Calculated properties

Compound	Space group	Method	Total magnetic moment [μB per formula unit]
cubic AcAlO<sub>3</sub>	Pm-3m	HSE	0.00